| formula | symmetry | case | theory | result |
|---|---|---|---|---|
| VCo3 | #166 | (0001) surface, d_slab = 13.9 Å | PBEsol+DMFT | largest lasting magnetic moment of any d shell in the paramagnetic regime 0.529 μB; maximum short-time (τ = 0) d-shell moment 1.962 μB; quasi-particle mass in units of the bare band mass 1.677 |
| Sc3PdS | #63 | - | r2SCAN | electronic DOS at the Fermi energy 0.63 per eV per atom |